First-principles data

With SevenNet-0 (machine-learned potential), we obtain for H₄K₂Mg [No. 139] a unit cell volume (14 atoms) of 223.4 Å³.
Calculations on Ag₂BeSnTe₄ [No. 121] with DFT (PBEsol) yield a unit cell volume of 470.4 Å³ and a number of atoms in the cell of 16.
Calculations on Ba₂La₂Sb₃ [No. 199] with r2SCAN+rVV10 yield a unit cell volume (Z = 4) of 1006 Å³.
With r2SCAN+rVV10, we obtain for AsP₅Sr₈ [No. 82] a unit cell volume of 791.0 Å³ and a number of formula units Z of 2.